{"formula": "ScPt2Cu", "sg": "#123", "xc": "DFT-r2SCAN", "Sc 3d partial density of states at the Fermi level per eV per Sc atom": 0.092, "Pt 5d partial density of states at the Fermi level per eV per Pt atom": 0.055, "Cu 3d partial density of states at the Fermi level per eV per Cu atom": 0.088}
{"formula": "UCuGe", "sg": "#187", "xc": "DFT-r2SCAN", "DOS at the Fermi level [per eV per atom]": 0.74}